Simulation summary

compound  symmetry  method  unit cell volume (hexagonal axes, Z = 3) [Å³]
rhombohedral Ca₄S₃  #166  optB86b-vdW  533.6